First-principles data

zinc-blende SiGe
functional: PBEsol
volume of the unit cell: 169.6 Å³
number of formula units Z: 4

ordered MgGe0.5Sn0.5 in I4/mmm
functional: HSE06
unit cell volume: 170.0 Å³
number of atoms in the cell: 8

Mo5Ta3 in Im-3m
functional: r²SCAN
volume of the unit cell (Z = 2): 262.1 Å³
volume per atom: 16.38 Å³

Hg2PbF6 in P-3m1
functional: r²SCAN
volume of the unit cell: 136.7 Å³
number of formula units Z: 1
volume per atom: 15.19 Å³

N3Cl in Cmc21
functional: HSE06+D3
unit cell volume (16 atoms): 289.9 Å³
volume per atom: 18.12 Å³

YB3O6 in Ibam
functional: PET-OMat-S (machine-learned potential)
unit cell volume: 401.2 Å³
number of atoms in the cell: 40
volume per atom: 10.03 Å³

Ni3FeLi2O8 in R-3m
functional: MACE-MPA-0 (machine-learned potential)
unit cell volume (hexagonal axes): 411.1 Å³
number of formula units Z: 3

PtMgAs in F-43m
functional: N12
unit cell volume (12 atoms): 218.1 Å³

Ta2CN in P3m1
functional: r²SCAN
volume of the unit cell: 53.89 Å³
number of atoms in the cell: 4

chalcopyrite InCuTe2
functional: HSE06
cell volume (Z = 4): 489.3 Å³
volume per atom: 30.58 Å³

Ba2CaB2S6 in C2/m
functional: PBEsol
volume of the conventional unit cell: 510.2 Å³
number of formula units Z: 2

Cu2YbSr2O4Cl2 in I4/mmm
functional: r2SCAN+U
volume of the conventional unit cell (Z = 2): 340.3 Å³

Ti2TaHfO8 in C2/m
functional: PBEsol
unit cell volume (Z = 2): 270.2 Å³
volume per atom: 11.26 Å³

Sn3Pd5Ba in Cmcm
functional: r²SCAN
unit cell volume (Z = 4): 780.1 Å³

NaYO2 in C2/m
functional: r²SCAN
unit cell volume (Z = 2): 110.3 Å³

MAX-phase Nb2CGe
functional: r²SCAN
volume of the conventional unit cell (8 atoms): 114.9 Å³

SnTiSe4 in P3m1
functional: LDA
volume of the conventional unit cell (Z = 1): 135.2 Å³

YInTe2 in R3m
functional: r2SCAN+rVV10
unit cell volume (hexagonal axes): 404.2 Å³
number of atoms in the cell: 12

Zn2MgTe2Se in Cmc21
functional: r2SCAN+rVV10
unit cell volume: 663.1 Å³
number of atoms in the cell: 24

AuK2P in Cmcm
functional: r2SCAN+rVV10
cell volume V: 435.7 Å³
number of atoms in the cell: 16

PbBaO3 in Imma
functional: r²SCAN
unit cell volume (20 atoms): 315.8 Å³

SnTeO5 in C2/c
functional: MACE-MPA-0 (machine-learned potential)
volume of the conventional unit cell (28 atoms): 463.5 Å³

K2Ga2O7B2 in P321
functional: r2SCAN+rVV10
unit cell volume (Z = 3): 545.6 Å³

SnMgCSe in R3m
functional: MACE-MPA-0 (machine-learned potential)
conventional cell volume (hexagonal axes, Z = 3): 264.2 Å³
volume per atom: 22.02 Å³